At the PBEsol level, Sc2PSe (space group P4/mmm, tetragonal) shows a conventional cell volume (Z = 1) of 75.35 Å³.
According to r2SCAN, SnSi2O6 (space group Ima2) has a unit cell volume of 531.6 Å³, a number of formula units Z of 4 and a volume per atom of 14.77 Å³.
According to r2SCAN+rVV10, Fe2OF3 (space group C2/m, monoclinic) has a unit cell volume of 270.2 Å³ and a number of atoms in the cell of 24.
At the rSCAN level, Rb2LiRhF6 (space group Fm-3m, cubic) shows a unit cell volume (40 atoms) of 554.8 Å³.
According to r2SCAN+D3(BJ), orthorhombic cupric telluride has a conventional cell volume (4 atoms) of 89.63 Å³ and a volume per atom of 22.41 Å³.
At the PBEsol level, NpRh3 (space group R-3m) shows a unit cell volume (hexagonal axes) of 186.1 Å³ and a number of formula units Z of 3.
According to MACE-MPA-0 (machine-learned potential), Fe2CoNi (space group P2/m, monoclinic) has a unit cell volume (Z = 1) of 45.84 Å³.
At the SG4 level, MgP2 (space group I4122, tetragonal) shows a unit-cell volume of 250.6 Å³ and a number of formula units Z of 4.